First-principles data

Formula & Symmetry & Theory & Remark & Result \\
\hline
SnSe$_2$ (tin(IV) selenide) & R$\bar{3}$m & HSE06+D3 & - & volume of the unit cell (hexagonal axes, 9 atoms) 244.7 Å³; volume per atom 27.19 Å³ \\
ScMg$_2$ & Cmcm & r²SCAN & - & volume of the unit cell (Z = 4) 280.2 Å³ \\
CdHgZn$_2$TeSe$_3$ & Cm & r²SCAN & - & volume of the unit cell (16 atoms) 436.8 Å³; volume per atom 27.30 Å³ \\
Au$_3$Al & Pm$\bar{3}$m & r²SCAN & - & volume of the unit cell 67.20 Å³; number of atoms in the cell 4 \\
BaIrPtGa$_2$ & P4/nmm & r2SCAN+SOC & - & volume of the unit cell (Z = 2) 205.0 Å³ \\
NaPtGa$_2$ & Fm$\bar{3}$m & r²SCAN & - & volume of the unit cell (16 atoms) 252.8 Å³ \\
SiGe$_5$Sb$_8$ & Cc & HSE & - & volume of the unit cell (56 atoms) 1728 Å³; volume per atom 30.86 Å³ \\
Ta$_5$Sb$_2$As$_2$ & C2/m & PET-OMAD-S (machine-learned potential) & - & volume of the unit cell 344.3 Å³; number of atoms in the cell 18 \\
MgMn$_3$Te$_4$ & P$\bar{4}$3m & PET-OMat-S (machine-learned potential) & not the ground state & volume of the unit cell (Z = 1) 263.6 Å³ \\
antiperovskite Sr$_3$SnO & - & HSE & - & volume of the unit cell (Z = 1) 136.9 Å³ \\
W$_4$Se$_7$S & Cm & GFN1-xTB (tight binding) & - & volume of the unit cell 446.2 Å³; number of formula units Z 2; volume per atom 18.59 Å³ \\
GaAlO$_3$ & R$\bar{3}$ & PBE+D3 & - & volume of the unit cell (hexagonal axes) 280.9 Å³; number of formula units Z 6 \\
Ba$_2$AlTaO$_6$ (barium aluminum tantalate) & Fm$\bar{3}$m & SevenNet-l3i5 (machine-learned potential) & - & volume of the unit cell (40 atoms) 523.0 Å³ \\
Cu$_5$S$_2$Cl$_3$ & C2 & GGA-PBEsol & - & volume of the unit cell (20 atoms) 363.4 Å³ \\
Cs$_3$Hg$_2$Cl$_2$F$_5$ & I4/mmm & r2SCAN+rVV10 & - & volume of the unit cell 553.2 Å³; number of formula units Z 2 \\
Ruddlesden-Popper Sr2SnO4 & I4/mmm & B3LYP & - & volume of the unit cell (Z = 2) 212.8 Å³; volume per atom 15.20 Å³ \\
ScIrSi$_2$ & Pnma & r²SCAN & - & volume of the unit cell 243.5 Å³; number of atoms in the cell 16 \\
Ni$_5$Sb & Cmmm & optB88-vdW & - & volume of the unit cell (Z = 2) 148.8 Å³; volume per atom 12.40 Å³ \\
LaBa2Cu3O7 & Pmmm & GGA-PBEsol & - & volume of the unit cell 175.3 Å³; number of formula units Z 1 \\
HfCuSiP & P4/nmm & MACE-MPA-0 (machine-learned potential) & - & volume of the unit cell (Z = 2) 121.5 Å³ \\
K$_3$SbTe$_4$ & R3c & MACE-MPA-0 (machine-learned potential) & doubtful & volume of the unit cell (hexagonal axes) 2002 Å³; number of formula units Z 6; volume per atom 41.72 Å³ \\
TiF2Br2 & Cmmm & PBE+D3(BJ) & - & volume of the unit cell (Z = 2) 245.4 Å³; volume per atom 24.54 Å³ \\
SiPb & Pm$\bar{3}$m & GGA-PBEsol & - & volume of the unit cell (Z = 1) 45.67 Å³; volume per atom 22.83 Å³ \\
Ta$_8$Co & I4/mmm & r²SCAN & - & volume of the unit cell (18 atoms) 307.9 Å³ \\